{"compound": "Zn3Al", "space_group": "Imm2", "method": "HSE", "volume of the conventional unit cell (8 atoms) [Å³]": 126.2}
{"compound": "defect chalcopyrite Ga₂CdS₄", "method": "HSE", "cell volume (14 atoms) [Å³]": 323.7}
{"compound": "orthorhombic ZnCuAgPt", "space_group": "Pmm2", "method": "PET-MAD-S 1.6 (machine-learned potential)", "cell volume V [Å³]": 57.98, "number of atoms in the cell": 4, "volume per atom [Å³]": 14.49}
{"compound": "YPb2", "space_group": "Cmcm", "method": "GGA-PBE", "unit cell volume [Å³]": 348.6, "number of atoms in the cell": 12}
{"compound": "cubic Hg₃MgS₄", "space_group": "P4̄3m", "method": "r2SCAN+rVV10", "conventional cell volume [Å³]": 198.2, "number of atoms in the cell": 8}
{"compound": "tetragonal Be₃AgCu₅Ti", "space_group": "P4mm", "method": "r²SCAN", "volume of the conventional unit cell (Z = 1) [Å³]": 115.4}
{"compound": "cubic CuV", "space_group": "Pm3̄m", "method": "GGA-PBEsol", "conventional cell volume (2 atoms) [Å³]": 24.84}
{"compound": "rhombohedral PbCdSSe", "space_group": "R3m", "method": "GGA-PBEsol", "unit cell volume (hexagonal axes) [Å³]": 286.6, "number of formula units Z": 3}
{"compound": "trigonal Pb₂Ti₆O", "space_group": "P3̄m1", "method": "SevenNet-0 (machine-learned potential)", "volume of the conventional unit cell [Å³]": 152.0, "number of formula units Z": 1, "volume per atom [Å³]": 16.89}
{"compound": "orthorhombic Ni₂Pt", "space_group": "Cmmm", "method": "DFT-LDA", "volume of the conventional unit cell (Z = 4) [Å³]": 141.0, "volume per atom [Å³]": 11.75}
{"compound": "orthorhombic Ga₂GeV₁₂S₂₄", "space_group": "Imm2", "method": "r²SCAN", "cell volume (78 atoms) [Å³]": 1382, "volume per atom [Å³]": 17.72}
{"compound": "tetragonal Cd₅S₃Te₂", "space_group": "I4̄m2", "method": "optB88-vdW", "volume of the conventional unit cell [Å³]": 591.1, "number of atoms in the cell": 20}
{"compound": "monoclinic AuK₄Br₂Cl", "space_group": "P2/m", "method": "PET-OMAD-S (machine-learned potential)", "cell volume V (8 atoms) [Å³]": 275.1}
{"compound": "cubic TlPN₂", "space_group": "Fd3̄m", "method": "PET-MAD-S 1.6 (machine-learned potential)", "volume of the unit cell (Z = 8) [Å³]": 421.3}
{"compound": "Nb3MoTe8", "space_group": "Pm", "method": "optB86b-vdW", "unit cell volume [Å³]": 312.7, "number of atoms in the cell": 12, "volume per atom [Å³]": 26.06}
{"compound": "rhombohedral ZrTiC", "space_group": "R3̄m", "method": "SG4", "volume of the conventional unit cell (hexagonal axes) [Å³]": 266.1, "number of formula units Z": 6}